r²SCAN gives Na$_2$In$_3$Ge in Cm a g(E$_F$) of 0.26 per eV per atom.